Simulation summary

formula, space group, system, method, result
La6PdSn2, P-62m, 119Sn Mössbauer spectrum, r2SCAN, "δIS (Sn, rel. to CaSnO3 or SnO2) 1.88 mm/s"
Sn2In2BaLi2, "R-3m, No. 166", tin-119 Mössbauer spectra, r2SCAN, "δIS (Sn, rel. to CaSnO3 or SnO2) 2.09 mm/s; quadrupolar splitting for Sn 0.92 mm/s; main component Vzz of the EFG tensor at Sn -11.2 ×10²¹ V/m²; Sn-site field-gradient asymmetry parameter 0.00"
SnAg2CaBr6, "R-3, No. 148", tin-119 Mössbauer spectra, r²SCAN+rVV10, "δIS (Sn, rel. to CaSnO3 or SnO2) 4.22 mm/s; quadrupolar splitting for Sn 0.09 mm/s; main component Vzz of the EFG tensor at Sn -1.04 ×10²¹ V/m²; Sn-site field-gradient asymmetry parameter 0.00"
SnRhF6, "P-1, No. 2", tin-119 Mössbauer spectra, r2SCAN, "δIS (Sn, rel. to CaSnO3 or SnO2) -0.19 mm/s; quadrupolar splitting for Sn 0.87 mm/s; main component Vzz of the EFG tensor at Sn -10.4 ×10²¹ V/m²; Sn-site field-gradient asymmetry parameter 0.08"
C4H14Br4N2Sn, P21/c, 119Sn Mössbauer spectrum, r²SCAN+rVV10, "δIS (Sn, rel. to CaSnO3 or SnO2) 0.98 mm/s; quadrupolar splitting for Sn -0.30 mm/s; main component Vzz of the EFG tensor at Sn 3.41 ×10²¹ V/m²; Sn-site field-gradient asymmetry parameter 0.59"
SnRa2O4, "I4/mmm, No. 139", tin-119 Mössbauer spectra, r2SCAN, "δIS (Sn, rel. to CaSnO3 or SnO2) 0.27 mm/s; quadrupolar splitting for Sn 1.02 mm/s; main component Vzz of the EFG tensor at Sn -12.3 ×10²¹ V/m²; Sn-site field-gradient asymmetry parameter 0.00"
La5Sn3Br, P63/mcm, 119Sn Mössbauer spectrum, r2SCAN, "δIS (Sn, rel. to CaSnO3 or SnO2) 1.87 mm/s; quadrupolar splitting for Sn -0.72 mm/s; main component Vzz of the EFG tensor at Sn 8.65 ×10²¹ V/m²; Sn-site field-gradient asymmetry parameter 0.01"
Ag3SnAs7, P21/m, 119Sn Mössbauer spectrum, r2SCAN, "δIS (Sn, rel. to CaSnO3 or SnO2) 2.03 mm/s; quadrupolar splitting for Sn 0.92 mm/s; main component Vzz of the EFG tensor at Sn -10.8 ×10²¹ V/m²; Sn-site field-gradient asymmetry parameter 0.43"
SnFeLa2O6, "R-3, No. 148", tin-119 Mössbauer spectra, r2SCAN, "δIS (Sn, rel. to CaSnO3 or SnO2) 0.17 mm/s; quadrupolar splitting for Sn -0.16 mm/s; main component Vzz of the EFG tensor at Sn 1.96 ×10²¹ V/m²; Sn-site field-gradient asymmetry parameter 0.02"
Bi3SnBa2, "Pnma, No. 62", tin-119 Mössbauer spectra, r²SCAN+rVV10, "δIS (Sn, rel. to CaSnO3 or SnO2) 2.50 mm/s; quadrupolar splitting for Sn 0.91 mm/s; main component Vzz of the EFG tensor at Sn -10.9 ×10²¹ V/m²; Sn-site field-gradient asymmetry parameter 0.22"
SnCu2Hf2, "P4/mbm, No. 127", tin-119 Mössbauer spectra, r2SCAN, "δIS (Sn, rel. to CaSnO3 or SnO2) 1.39 mm/s; quadrupolar splitting for Sn -0.13 mm/s; main component Vzz of the EFG tensor at Sn 1.57 ×10²¹ V/m²; Sn-site field-gradient asymmetry parameter 0.00"
SnAlPd4, "Pnma, No. 62", tin-119 Mössbauer spectra, r2SCAN, "δIS (Sn, rel. to CaSnO3 or SnO2) 1.64 mm/s; quadrupolar splitting for Sn -1.17 mm/s; main component Vzz of the EFG tensor at Sn 13.8 ×10²¹ V/m²; Sn-site field-gradient asymmetry parameter 0.35"
Ni7Sn, Fm-3m, 119Sn Mössbauer spectrum, r2SCAN, "δIS (Sn, rel. to CaSnO3 or SnO2) 1.41 mm/s; quadrupolar splitting for Sn 0.00 mm/s"
Ag2CdSnSe2S2, Fmm2, 119Sn Mössbauer spectrum, r²SCAN+rVV10, "δIS (Sn, rel. to CaSnO3 or SnO2) 1.55 mm/s; quadrupolar splitting for Sn 0.09 mm/s; main component Vzz of the EFG tensor at Sn -1.10 ×10²¹ V/m²; Sn-site field-gradient asymmetry parameter 0.06"
Sr2SnVO6, P21/c, 119Sn Mössbauer spectrum, r2SCAN, "δIS (Sn, rel. to CaSnO3 or SnO2) 0.05 mm/s; quadrupolar splitting for Sn -0.68 mm/s; main component Vzz of the EFG tensor at Sn 8.11 ×10²¹ V/m²; Sn-site field-gradient asymmetry parameter 0.23"
Sn2GaIn2, "C2/m, No. 12", tin-119 Mössbauer spectra, r2SCAN, "δIS (Sn, rel. to CaSnO3 or SnO2) 2.81 mm/s; quadrupolar splitting for Sn 0.36 mm/s; main component Vzz of the EFG tensor at Sn -4.25 ×10²¹ V/m²; Sn-site field-gradient asymmetry parameter 0.30"
Sn3Fe2Ti3, "P-62m, No. 189", tin-119 Mössbauer spectra, r2SCAN, "δIS (Sn, rel. to CaSnO3 or SnO2) 1.72 mm/s; quadrupolar splitting for Sn 1.05 mm/s; main component Vzz of the EFG tensor at Sn -11.8 ×10²¹ V/m²; Sn-site field-gradient asymmetry parameter 0.65"
C32H16I2N8Sn, "P-1, No. 2", tin-119 Mössbauer spectra, r²SCAN+rVV10, "δIS (Sn, rel. to CaSnO3 or SnO2) 0.41 mm/s; quadrupolar splitting for Sn -1.09 mm/s; main component Vzz of the EFG tensor at Sn 13.1 ×10²¹ V/m²; Sn-site field-gradient asymmetry parameter 0.17"
Sn4RhMn, "I422, No. 97", tin-119 Mössbauer spectra, r2SCAN, "δIS (Sn, rel. to CaSnO3 or SnO2) 2.19 mm/s; quadrupolar splitting for Sn 0.82 mm/s; main component Vzz of the EFG tensor at Sn -9.79 ×10²¹ V/m²; Sn-site field-gradient asymmetry parameter 0.26"
SnNpCs2Te4, "P2/m, No. 10", tin-119 Mössbauer spectra, r²SCAN+rVV10, "δIS (Sn, rel. to CaSnO3 or SnO2) 3.56 mm/s; quadrupolar splitting for Sn -0.23 mm/s; main component Vzz of the EFG tensor at Sn 2.79 ×10²¹ V/m²; Sn-site field-gradient asymmetry parameter 0.16"
Sn4Fe, "P4/mmm, No. 123", tin-119 Mössbauer spectra, r2SCAN, "δIS (Sn, rel. to CaSnO3 or SnO2) 2.21 mm/s; quadrupolar splitting for Sn 0.55 mm/s; main component Vzz of the EFG tensor at Sn -6.42 ×10²¹ V/m²; Sn-site field-gradient asymmetry parameter 0.45"
Sn2Pd3Ba3, "Pnma, No. 62", tin-119 Mössbauer spectra, r2SCAN, "δIS (Sn, rel. to CaSnO3 or SnO2) 1.84 mm/s; quadrupolar splitting for Sn 0.73 mm/s; main component Vzz of the EFG tensor at Sn -8.16 ×10²¹ V/m²; Sn-site field-gradient asymmetry parameter 0.69"
SnPt6Sb, "P4/mmm, No. 123", tin-119 Mössbauer spectra, r2SCAN, "δIS (Sn, rel. to CaSnO3 or SnO2) 1.34 mm/s; quadrupolar splitting for Sn 0.07 mm/s; main component Vzz of the EFG tensor at Sn -0.84 ×10²¹ V/m²; Sn-site field-gradient asymmetry parameter 0.00"
SnY5Se4, "I4/m, No. 87", tin-119 Mössbauer spectra, r²SCAN+rVV10, "δIS (Sn, rel. to CaSnO3 or SnO2) 1.87 mm/s; quadrupolar splitting for Sn -0.17 mm/s; main component Vzz of the EFG tensor at Sn 2.08 ×10²¹ V/m²; Sn-site field-gradient asymmetry parameter 0.00"
Sc2Co2Sn2C, C2/m, 119Sn Mössbauer spectrum, r2SCAN, "δIS (Sn, rel. to CaSnO3 or SnO2) 1.86 mm/s; quadrupolar splitting for Sn 1.18 mm/s; main component Vzz of the EFG tensor at Sn -14.2 ×10²¹ V/m²; Sn-site field-gradient asymmetry parameter 0.12"
Bi5Sn2In4, "C2/m, No. 12", tin-119 Mössbauer spectra, r²SCAN+rVV10, "δIS (Sn, rel. to CaSnO3 or SnO2) 2.56 mm/s; quadrupolar splitting for Sn 0.76 mm/s; main component Vzz of the EFG tensor at Sn -9.07 ×10²¹ V/m²; Sn-site field-gradient asymmetry parameter 0.28"
SnBaTeO6, "P312, No. 149", tin-119 Mössbauer spectra, r2SCAN, "δIS (Sn, rel. to CaSnO3 or SnO2) 0.15 mm/s; quadrupolar splitting for Sn -0.43 mm/s; main component Vzz of the EFG tensor at Sn 5.18 ×10²¹ V/m²; Sn-site field-gradient asymmetry parameter 0.00"
SnNa3Si3O9F, "C2/m, No. 12", tin-119 Mössbauer spectra, r2SCAN, "δIS (Sn, rel. to CaSnO3 or SnO2) -0.14 mm/s; quadrupolar splitting for Sn -0.32 mm/s; main component Vzz of the EFG tensor at Sn 3.80 ×10²¹ V/m²; Sn-site field-gradient asymmetry parameter 0.15"
Sn4CoMn, "I4/m, No. 87", tin-119 Mössbauer spectra, r2SCAN, "δIS (Sn, rel. to CaSnO3 or SnO2) 2.16 mm/s; quadrupolar splitting for Sn 0.77 mm/s; main component Vzz of the EFG tensor at Sn -9.26 ×10²¹ V/m²; Sn-site field-gradient asymmetry parameter 0.15"
Sn12CaNa10, "I-43m, No. 217", tin-119 Mössbauer spectra, r2SCAN, "δIS (Sn, rel. to CaSnO3 or SnO2) 2.26 mm/s; quadrupolar splitting for Sn 0.76 mm/s; main component Vzz of the EFG tensor at Sn -8.39 ×10²¹ V/m²; Sn-site field-gradient asymmetry parameter 0.76"
Sn4Zn, "I4/mmm, No. 139", tin-119 Mössbauer spectra, r2SCAN, "δIS (Sn, rel. to CaSnO3 or SnO2) 2.54 mm/s; quadrupolar splitting for Sn -0.09 mm/s; main component Vzz of the EFG tensor at Sn 1.03 ×10²¹ V/m²; Sn-site field-gradient asymmetry parameter 0.58"
B20 SnRh, -, tin-119 Mössbauer spectra, r2SCAN, "δIS (Sn, rel. to CaSnO3 or SnO2) 1.52 mm/s; quadrupolar splitting for Sn 0.75 mm/s; main component Vzz of the EFG tensor at Sn -9.09 ×10²¹ V/m²; Sn-site field-gradient asymmetry parameter 0.00"